Simulation summary

We ran SG4 on Co3SiGe3 (space group Cm) and found that its volume of the conventional unit cell is 185.2 Å³ and its number of formula units Z is 2.
When Bi2O2(AsO4) (space group P21/c) is calculated with r2SCAN, the volume of the conventional unit cell is 505.4 Å³, the number of formula units Z is 4 and the volume per atom is 14.04 Å³.
When Hf3TiCN3 (space group Pmmm) is calculated with HSEsol, the volume of the conventional unit cell is 88.71 Å³ and the number of atoms in the cell is 8.
When CeMnCl6 (space group P2/c) is calculated with r2SCAN+U, the volume of the conventional unit cell (16 atoms) is 431.7 Å³.
When WS3 (space group Pm-3m) is calculated with PBE, the volume of the conventional unit cell (Z = 1) is 102.8 Å³.
We ran r2SCAN on the Ni-Ag compound NiAg3 (space group P4/mmm) and found that its volume of the conventional unit cell (4 atoms) is 61.87 Å³.
When the niobium titanium germanide NbTiGe (space group I4/mmm) is calculated with r2SCAN, the volume of the conventional unit cell (12 atoms) is 196.4 Å³.
We ran SevenNet-0+D3(BJ) (machine-learned potential) on ScOI (space group Pmmn) and found that its volume of the conventional unit cell (6 atoms) is 137.9 Å³ and its volume per atom is 22.99 Å³.
When the lutetium rhodium hydride LuRhH6 (space group R-3m) is calculated with PET-OMAD-S (machine-learned potential), the volume of the conventional unit cell (hexagonal axes) is 181.9 Å³, the number of atoms in the cell is 24 and the volume per atom is 7.580 Å³.
We ran PET-OMat-S (machine-learned potential) on Ir2NiCuAl6 (space group Amm2) and found that its volume of the conventional unit cell (Z = 2) is 277.1 Å³.
We ran PBEsol on the Mn-Co-Ni compound Mn2Co3Ni3 (space group P-4m2) and found that its volume of the conventional unit cell (Z = 1) is 83.67 Å³ and its volume per atom is 10.46 Å³.
When SnPO3F (space group P21/c) is calculated with vdW-DF-cx, the volume of the conventional unit cell (Z = 4) is 336.2 Å³.
We ran HSE06 on wurtzite MgTe and found that its volume of the conventional unit cell is 134.7 Å³ and its number of formula units Z is 2.
We ran r2SCAN+rVV10 on the rubidium molybdenum rhenium arsenide RbMoRe2As3 (space group P21/m) and found that its volume of the conventional unit cell is 333.9 Å³, its number of atoms in the cell is 14 and its volume per atom is 23.85 Å³.
We ran N12 on the Zr-Au compound ZrAu (space group P4/nmm) and found that its volume of the conventional unit cell is 78.18 Å³ and its number of formula units Z is 2.
We ran r2SCAN on Sc4AsSe4 (space group I4/m) and found that its volume of the conventional unit cell is 405.5 Å³, its number of atoms in the cell is 18 and its volume per atom is 22.53 Å³.
When SrCoTeO6 (space group C2) is calculated with r2SCAN+U, the volume of the conventional unit cell (18 atoms) is 238.7 Å³ and the volume per atom is 13.26 Å³.
We ran PBEsol on the lutetium aluminum niobium oxide LuAlNb2O8 (space group Cm) and found that its volume of the conventional unit cell is 318.0 Å³, its number of atoms in the cell is 24 and its volume per atom is 13.25 Å³.
We ran LDA on the titanium tantalum carbide Ti4TaC5 (space group I4/m) and found that its volume of the conventional unit cell is 198.2 Å³ and its number of atoms in the cell is 20.
When CuPt-ordered In2PAs (space group R3m) is calculated with PET-OMAD-S+D3(BJ) (machine-learned potential), the volume of the conventional unit cell (hexagonal axes) is 311.9 Å³ and the number of formula units Z is 3.
When the hafnium indium nitride Hf2InN (space group R-3m) is calculated with r2SCAN, the volume of the conventional unit cell (hexagonal axes) is 200.0 Å³ and the number of atoms in the cell is 12.
We ran r2SCAN+rVV10 on the lithium yttrium sulfide LiYS2 (space group R-3m) and found that its volume of the conventional unit cell (hexagonal axes, Z = 3) is 241.6 Å³.
We ran PET-OMat-S (machine-learned potential) on the Co-Ag-Cu compound CoAgCu2 (space group R3m) and found that its volume of the conventional unit cell (hexagonal axes) is 158.5 Å³, its number of atoms in the cell is 12 and its volume per atom is 13.21 Å³.
When rutile VO2 is calculated with SevenNet-0 (machine-learned potential) (remark: doubtful: it relaxed to a cell whose proportions differ from the given one's by over 8%), the volume of the conventional unit cell (Z = 2) is 61.88 Å³.